PBEsol+DMFT at 600 K with a fixed double counting run on orthorhombic Lu2Fe4GeSiC2 (No. 38), double counting: fixed, bands: pbesol, kelvin: 600 finished: magnetic ions' share of the states at the poorer edge of the gap by DMFT, taken as 0 if there is no gap or a wide band sets it = 0.00 %
r²SCAN+DMFT at 600 K with a fixed double counting run on V16Fe32Al15Si (Im-3m), double counting: fixed, bands: r2scan, kelvin: 600 finished: magnetic ions' share of the states at the poorer edge of the gap by DMFT, taken as 0 if there is no gap or a wide band sets it = 0.00 %
PBEsol+DMFT at 600 K with a fixed double counting run on zinc-blende CrN, double counting: fixed, bands: pbesol, kelvin: 600 finished: magnetic ions' share of the states at the poorer edge of the gap by DMFT, taken as 0 if there is no gap or a wide band sets it = 0.00 %
PBEsol+DMFT at 600 K with a fixed double counting run on tetragonal Cr2Rh3 (No. 139) finished: magnetic ions' share of the states at the poorer edge of the gap by DMFT, taken as 0 if there is no gap or a wide band sets it = 0.00 %
r²SCAN+DMFT at 600 K with a fixed double counting run on tetragonal Ba2Fe3CdAs4 (No. 129), double counting: fixed, bands: r2scan, kelvin: 600 finished: magnetic ions' share of the states at the poorer edge of the gap by DMFT, taken as 0 if there is no gap or a wide band sets it = 0.00 %
r²SCAN+DMFT at 600 K with a fixed double counting run on cubic Co21Ga2B6 (No. 225) finished: magnetic ions' share of the states at the poorer edge of the gap by DMFT, taken as 0 if there is no gap or a wide band sets it = 0.00 %, mean lasting moment of the Co atoms by DMFT = 0.32 μB
PBEsol+DMFT at 600 K with a fixed double counting run on cubic YZrFe4 (No. 216) finished: magnetic ions' share of the states at the poorer edge of the gap by DMFT, taken as 0 if there is no gap or a wide band sets it = 0.00 %, mean lasting moment of the Fe atoms by DMFT = 1.22 μB
r²SCAN+DMFT at 600 K with a fixed double counting run on hexagonal TaCo3 (No. 194), double counting: fixed, bands: r2scan, kelvin: 600 finished: magnetic ions' share of the states at the poorer edge of the gap by DMFT, taken as 0 if there is no gap or a wide band sets it = 0.00 %
r²SCAN+DMFT at 600 K with a fixed double counting run on NiPd7Te (Amm2), double counting: fixed, bands: r2scan, kelvin: 600 finished: magnetic ions' share of the states at the poorer edge of the gap by DMFT, taken as 0 if there is no gap or a wide band sets it = 0.00 %
r²SCAN+DMFT at 600 K with a fixed double counting run on hexagonal Hf2Fe3Si (No. 194) finished: magnetic ions' share of the states at the poorer edge of the gap by DMFT, taken as 0 if there is no gap or a wide band sets it = 0.00 %
r²SCAN+DMFT at 600 K with a fixed double counting run on orthorhombic Y2FeCo2 (No. 71) finished: magnetic ions' share of the states at the poorer edge of the gap by DMFT, taken as 0 if there is no gap or a wide band sets it = 0.00 %, mean lasting moment of the Fe atoms by DMFT = 1.85 μB
r²SCAN+DMFT at 600 K with a fixed double counting run on Zr2Mn3Fe (Ama2), double counting: fixed, bands: r2scan, kelvin: 600 finished: magnetic ions' share of the states at the poorer edge of the gap by DMFT, taken as 0 if there is no gap or a wide band sets it = 0.00 %
PBEsol+DMFT at 600 K with a fixed double counting run on tetragonal VNi (No. 123) finished: magnetic ions' share of the states at the poorer edge of the gap by DMFT, taken as 0 if there is no gap or a wide band sets it = 0.00 %
PBEsol+DMFT at 600 K with U = 4.4 eV and a fixed double counting run on rhombohedral Ti4CrMnInAl (No. 160), u: 4.4, double counting: fixed, bands: pbesol, kelvin: 600 finished: magnetic ions' share of the states at the poorer edge of the gap by DMFT, taken as 0 if there is no gap or a wide band sets it = 0.00 %
PBEsol+DMFT at 600 K with a fixed double counting run on NaSr5Ti4V2N12 (P4mm), double counting: fixed, bands: pbesol, kelvin: 600 finished: magnetic ions' share of the states at the poorer edge of the gap by DMFT, taken as 0 if there is no gap or a wide band sets it = 0.00 %
r²SCAN+DMFT at 600 K with a fixed double counting run on cubic Zr3TiO (No. 221) finished: magnetic ions' share of the states at the poorer edge of the gap by DMFT, taken as 0 if there is no gap or a wide band sets it = 0.00 %
PBEsol+DMFT at 600 K with U = 6.4 eV and a fixed double counting run on trigonal Co2Pt (No. 164), u: 6.4, double counting: fixed, kelvin: 600 finished: magnetic ions' share of the states at the poorer edge of the gap by DMFT, taken as 0 if there is no gap or a wide band sets it = 0.00 %
PBEsol+DMFT at 600 K with a fixed double counting run on B20 CoSi (P213) finished: magnetic ions' share of the states at the poorer edge of the gap by DMFT, taken as 0 if there is no gap or a wide band sets it = 0.00 %
r²SCAN+DMFT at 600 K run on Z-phase CrTaN (No. 129), double counting: following, bands: r2scan, kelvin: 600 finished: magnetic ions' share of the states at the poorer edge of the gap by DMFT, taken as 0 if there is no gap or a wide band sets it = 0.00 %
r²SCAN+DMFT at 600 K run on cubic VO (No. 221), double counting: following, bands: r2scan, kelvin: 600 finished: magnetic ions' share of the states at the poorer edge of the gap by DMFT, taken as 0 if there is no gap or a wide band sets it = 0.00 %
PBEsol+DMFT at 600 K with a fixed double counting run on hexagonal ScMnSi (No. 189), double counting: fixed, kelvin: 600 finished: magnetic ions' share of the states at the poorer edge of the gap by DMFT, taken as 0 if there is no gap or a wide band sets it = 0.00 %
r²SCAN+DMFT at 600 K with a fixed double counting run on tetragonal Fe3Co4Sn (No. 123), double counting: fixed, bands: r2scan, kelvin: 600 finished: magnetic ions' share of the states at the poorer edge of the gap by DMFT, taken as 0 if there is no gap or a wide band sets it = 0.00 %, mean lasting moment of the Fe atoms by DMFT = 2.52 μB
PBEsol+DMFT at 600 K with a fixed double counting run on cubic Fe3Cu (No. 221) finished: magnetic ions' share of the states at the poorer edge of the gap by DMFT, taken as 0 if there is no gap or a wide band sets it = 0.00 %, mean lasting moment of the Fe atoms by DMFT = 1.96 μB
PBEsol+DMFT at 600 K with a fixed double counting run on TiCo7 (Fm-3m) finished: magnetic ions' share of the states at the poorer edge of the gap by DMFT, taken as 0 if there is no gap or a wide band sets it = 0.00 %, mean lasting moment of the Co atoms by DMFT = 0.51 μB